{"compound": "CsCrCoP2", "space_group": "I-4m2", "method": "r2SCAN", "remark": "the magnetic order is undecided", "largest local moment [μ_B]": 2.20, "μ_0M_s [T]": 0.00, "magnitude of the spin polarisation of the Fermi-level density of states [%]": 0.0, "magnetic energy difference ΔE = E_other − EFM (lowest-energy other order) [meV per magnetic atom]": -1}
{"compound": "Cd5Zr2Se4Cl10", "space_group": "P2", "method": "r2SCAN+rVV10", "density [g/cm³]": 4.04, "signed distance to the hull of all other phases (positive above) [meV/atom]": 23, "cohesive energy Ec [eV per atom]": 3.51}
{"compound": "Sr3Cr2O5", "space_group": "Immm", "system": "double counting: following, kelvin: 600", "method": "PBEsol+DMFT at 600 K, paramagnetic", "calculated paramagnetic-phase band gap from dynamical mean-field theory [eV]": 1.9, "largest persistent on-site moment along one axis in the paramagnetic DMFT solution [μ_B]": 3.8, "largest instantaneous local magnetic moment along one axis from DMFT [μ_B]": 3.88}
{"compound": "B2 TiRu", "system": "+1% biaxial strain in the (001) plane, other dimensions held", "method": "PBEsol", "near-Fermi-level density of states (DOS, window half-width ≈ 0.2 eV) [states/eV per atom]": 0.269, "mean Fermi speed [10⁵ m/s]": 6.460, "ħω_p (directional average) [eV]": 4.831, "free-carrier plasma energy in the ab plane [eV]": 4.826, "c-axis Drude plasma frequency [eV]": 4.842, "orientation-averaged ρλ product [10⁻¹⁶ Ω m²]": 15.06}
{"compound": "LaNi3", "space_group": "R-3m", "method": "PBE", "magnetic moment per atom [Bohr magnetons per atom]": 0.0}
{"compound": "orthorhombic lanthanum indate", "method": "r2SCAN", "density [g/cm³]": 7.12, "signed distance to the hull of all other phases (positive above) [meV/atom]": -31, "cohesive energy Ec [eV per atom]": 5.77}
{"compound": "Y2O3", "space_group": "P6/mmm", "system": "started as P321", "method": "PBEsol", "static εr": 11, "measured": "Y2O3 (cubic, Ia-3): static permittivity = 15"}
{"compound": "SrAuSi3", "space_group": "I4mm", "system": "+0.75% biaxial strain in the (001) plane", "method": "revPBE+D3(BJ)", "calculated band gap [eV]": 0.0, "measured": "unstrained SrAuSi3 (BaNiSn3 type, I4mm): band gap = 0 eV (a metal, no gap)"}